1. Li₂Tl₃MoF₉ (P3̄m1): r2SCAN+U me* in the ab plane 25 m₀, electron mass parallel to the c-axis 17 m₀
2. TiNb₂Si₆ (C222): r²SCAN imaginary dielectric function ε2 (interband only) at 0.5 eV 39, imaginary dielectric function ε2 (interband only) at 0.75 eV 22, imaginary dielectric function ε2 (interband only) at 1 eV 18, imaginary dielectric function ε2 (interband only) at 1.25 eV 17, imaginary dielectric function ε2 (interband only) at 1.5 eV 16, imaginary dielectric function ε2 (interband only) at 2 eV 17
3. HfTiAu6 (C2/m): r²SCAN Fermi-level density of states 0.44 per eV per atom
4. Cd(H2PO3)2·H2O (P-1): r2SCAN+rVV10 4d-projected electron count per Cd site in the occupied bands 10, centre of gravity of the occupied Cd 4d states with respect to the top of the valence band -5.35 eV, 1s-projected electron count per H site in the occupied bands 0.6, centre of gravity of the occupied H 1s states with respect to the top of the valence band -5.00 eV, 3p-projected electron count per P site in the occupied bands 1.5, centre of gravity of the occupied P 3p states with respect to the top of the valence band -5.07 eV
5. BaMn2(PO4)2 (R-3): r2SCAN+U average vibrational frequency of the barium atoms 83 cm^-1, average vibrational frequency of the manganese atoms 191 cm^-1, average vibrational frequency of the phosphorus atoms 635 cm^-1, average vibrational frequency of the oxygen atoms 490 cm^-1
6. diindium sulfide(101̄0) (P31m), slab thickness = 22.8 Å: BEEF-vdW (remark: doubtful: so small a gap may close between the k-points) calculated bandgap 0.04 eV
7. xenon(IV) fluoride (I4/m), under 8 GPa: DD-r2SCANH calculated minimum direct band gap 6.670 eV
8. Sr₄Al₆PoO₁₂ (I4̄3m): HSE calculated bandgap 3.25 eV
9. Ba2IrO4 (I4/mmm), Ir 4f core level, reference: iridium, in space group 225: r²SCAN electron binding energy with the Fermi level taken as zero 61.44 eV, core-level shift 0.64 eV, core-level binding energy shift due to initial-state effects 0.62 eV, final-state contribution to the core-level shift 0.02 eV
10. BaAu₂Si (I4̄2d): r²SCAN imaginary dielectric function ε2 (interband only) at 3 eV 6.7, imaginary dielectric function ε2 (interband only) at 5 eV 5.3
11. CaCdAsH (P6₃mc), under uniaxial strain of +1% in the [112̄0] direction: r²SCAN calculated minimum direct band gap 1.570 eV
12. pyrochlore-type lanthanum zirconate (110)/cubic lanthanum aluminate (110) stack: r2SCAN+rVV10 with HSE06 band edges valence band offset (La₂Zr₂O₇ relative to LaAlO₃) 0.197 eV, conduction band offset (La₂Zr₂O₇ relative to LaAlO₃) 0.876 eV
13. C₁₈H₂₀N₄O₈ (P1̄): r2SCAN+rVV10 shifted to the HSE06 gap direct optical absorption onset E_onset at 1 μm⁻¹ 3.72 eV, calculated blueshift of the absorption onset from the bandgap 0.52 eV, direct optical absorption onset E_onset at 10 μm⁻¹ 4.01 eV, absorption coefficient at 589 nm from direct transitions 0.00 per μm, ideal solar cell efficiency η (thickness L = 0.5 μm, direct absorption) 1.1 %
14. Ba₃Fe₃Se₇ (P6₃mc): HSE calculated bandgap 2.00 eV
15. Mg3ZnS4 (P-43m), S on Zn's site, in the growth that favours it most: r2SCAN with HSE06 band edges energy of formation for net charge -3 with the electron chemical potential at the VBM 11.80 eV, energy of formation for net charge -4 with the electron chemical potential at the VBM 15.97 eV
16. Sn₂TeSe₆(401̄) (C2/m), top layer Se, then Sn and, on the other side, top layer Se, then Te: r2SCAN+rVV10 surface energy averaged over both terminations 0.28 J/m2, tensile surface stress averaged over both faces and all in-plane directions 0.3 N/m